First-principles data

* C13H15Cl2NO2 in P-1, No. 2: r²SCAN+rVV10 hole mass along an axis tilted 10° from [1−1−1] 5.9 m0, hole eff. mass (17° from bc-plane normal) 11 m0